GaMg2CuS4 in I-42m, substitutional N on the S site; r2SCAN with HSE06 band edges (remark: further charges may be stable); full width at half maximum of the emission band at 300 K for electron capture at charge 0: 0.33 eV
Sc2Se2S in C2/m, F on S's site, in the growth that favours it most; r2SCAN with HSE06 band edges; defect formation energy of the +1 charge state for EF at the valence band edge: -0.42 eV; defect formation energy of the 0 charge state for EF at the valence band edge: 1.09 eV
Hg2Cd5STe6 in Cm; DFT-PBEsol; cell volume per atom: 32.5 A^3/atom
potassium tetraperoxovanadate(V) in I-42m; DFT (r2SCAN); position of the strongest infrared absorption band: 570 1/cm; intensity of the strongest IR band: 876 km/mol; total IR intensity: 2842 km/mol; highest infrared-active longitudinal optical mode frequency: 945 1/cm
Mn3GeC in I4/mcm; r2SCAN+SOC; spin-only saturation magnetization μ₀M_s: 0.21 T
ordered WSe0.5Te1.5 in Pmc2_1, two-dimensional structure, 1 monolayer; rVV10; cleaving energy: 0.46 J m⁻²
Rb2PbCl4F2 in C2/m; r2SCAN+rVV10; mh* along b: 0.64 mₑ; effective mass of holes at 3° to the a-axis: 11 mₑ; hole effective mass at 3° from the c* axis: 21 mₑ
Mn4CaGe6 (001) surface in I-42m, 13.1 Å thick film; hybrid DFT (HSE06); net magnetic moment μ: 1.05 Bohr magnetons per atom
NiInF6 in R-3; DFT-PBEsol (remark: doubtful; without LO-TO splitting); highest phonon wavenumber at q = 0 (without LO–TO splitting): 572 1/cm
HfAl2MgO6 in R3; HSE06+BSE; ground-state direct-exciton binding energy: 0.763 eV; lowest bright exciton energy: 6.181 eV; BSE refractive index at 589 nm: 1.974
LiMo2O9As in Pmmn; DFT (r2SCAN); C44: 24.1 GPa; C55: 8.6 GPa; C66: 18.2 GPa
MnY4OSe6 in P6_3mc, neutral Se vacancy, Wyckoff 6c, x = 0.13, y = 0.87, z = 0.06, selenium-rich; DFT (r2SCAN); unrelaxed defect formation energy: 4.02 eV; change in total magnetic moment: 0.0 μ_B
C8H6Te2 in P21/c, at 0.5 GPa; PBE0-1/3; calculated electronic band gap: 3.88 eV
uzonite (tetraarsenic pentasulfide), at 4 GPa; PBE0-1/3; calculated electronic band gap: 3.18 eV
Ag8W in I4/mmm; SevenNet-l3i5 (machine-learned potential); minimum optical phonon frequency ω_min at the Γ point (imaginary modes negative): -49.83 1/cm
PuFr2O4 in I4/mmm; r2SCAN shifted to the HSE06 gap; calculated absorption edge offset above Eg: 0.31 eV; direct optical absorption onset E_onset at 10 μm⁻¹: 3.32 eV; α at 589 nm (direct transitions only): 0.00 per μm; ideal solar cell efficiency η (thickness L = 0.5 μm, direct absorption): 6.5 %
Mn2CoO6 in Cmce; r2SCAN+U+rVV10; mh* along b: 1.5 mₑ; c-axis hole mass mh,c: 2.5 mₑ; m*h,a: 5.8 mₑ
Ti5Cr3Li4O16 in Cm; r2SCAN+U; convex hull distance ΔE_hull: 14 meV per atom; calculated density: 4.03 g/cm^3
RhRuTa2 in I4/mmm; DFT (r2SCAN); nearest-neighbour Ta–Rh distance: 2.76 Å; nearest-neighbour Ta–Ru distance: 2.76 Å
NiLa2GeO6 in C2/m; r2SCAN+U; magnitude of CQ(Ni): 0.615 MHz; highest zero-field quadrupole resonance frequency of the Ni nuclei: 0.308 MHz; zz component of the Ge electric-field-gradient tensor in its principal axis system: -0.45 ×10²¹ V/m²; ηQ(Ge): 0.01; magnitude of CQ(Ge): 2.13 MHz; highest zero-field quadrupole resonance frequency of the Ge nuclei: 0.354 MHz
amorphous Sb40Se34Te26; r2SCAN+rVV10 (remark: a learned potential made the glass; its conductivities tend to be high); minimum thermal conductivity κ_min at 300 K from the Cahill model: 0.24 W/mK; Cahill-Pohl minimum thermal conductivity at high temperature: 0.24 W/mK; longitudinal sound velocity vl: 2.19 km/s; shear wave velocity: 1.15 km/s
InGaSb2(100) (P-4m2) [zincblende (110)] with a Si3Ge(112) (P-4m2) [diamond structure (110)] overlayer; r2SCAN+rVV10 with HSE06 band edges; valence band offset Ev(film) − Ev(substrate): -0.16 eV; conduction band offset Ec(film) − Ec(substrate): 0.55 eV
In2SiS3 in P-1; HSE06+SOC; electrical conductivity per relaxation time σ/τ of the undoped material in its most conductive direction at 900 K: 0.00022 ×10¹⁸ per Ω m s; σ/τ (no doping, second principal direction, T = 900 K): 0.00020 ×10¹⁸ per Ω m s; relaxation-time-normalized conductivity at 900 K (undoped, third-highest principal value): 7.7e-05 ×10¹⁸ per Ω m s
Ni9V2Sb in P4/mmm; r2SCAN+SOC; orbital moment per V atom (M ∥ c): -0.008 μ_B; orbital moment per V atom (M ∥ a): -0.006 μ_B
Pt(NH3)4Cl2·4NH3 in P2_1/c; r2SCAN+rVV10 shifted to the HSE06 gap; direct optical absorption onset E_onset at 1 μm⁻¹: 5.88 eV; calculated absorption edge offset above Eg: 0.41 eV; direct optical absorption onset E_onset at 10 μm⁻¹: 6.58 eV; α at 589 nm (direct transitions only): 0.00 per μm; ideal solar cell efficiency η (thickness L = 0.5 μm, direct absorption): 0.0 %
Hf4InC2Se in P-6m2; DFT (r2SCAN); formation energy: -1.06 eV/atom
Sn3CuSr2 in Fmmm; DFT (r2SCAN); average net Bader charge per Sr atom: 1.41 e; average net Bader charge per Cu atom: -0.44 e; average net Bader charge per Sn atom: -0.79 e
CClAs in I4mm, at 1.5 GPa; HSE06+BSE; ground-state direct-exciton binding energy: 2.224 eV
SiN2 in Pa-3, substitutional Ag on the Si site, on 1 of 16 sublattice sites; PBEsol+SOC; total magnetization of the cell: 0.999 μ_B; maximum spin magnetic moment on a single atom: 0.290 μ_B; maximum magnitude of the site-projected orbital moment: 0.014 μ_B
Ba8Mg in I4/mmm; DFT (r2SCAN); calculated density: 3.40 g/cm^3
distrontium stannate in P4_2/ncm, substitutional Pd on the Sn site, on 1 of 4 sublattice sites; hybrid DFT (HSE06); lattice parameter a: 5.713 Å; unit cell dimension c: 12.46 Å; doped-site bond distance d_avg, averaged over the 6 nearest neighbours: 2.000 Å; relative variation of the volume per atom: -2.065 %
CuSr2O2I in R-3m; DFT-PBEsol; elastic stiffness constant C33: 81.10 GPa; elastic stiffness constant C44: 16.31 GPa; ν_VRH: 0.329; longitudinal sound velocity vl (polycrystalline): 4.006 km/s; aggregate shear-wave velocity VS: 2.024 km/s; θD from elastic constants: 236.4 K